[r²SCAN+rVV10] AuLa₂Se in Cmcm: interband imaginary permittivity ε″ at 3 eV = 4.3, interband imaginary permittivity ε″ at 5 eV = 7.8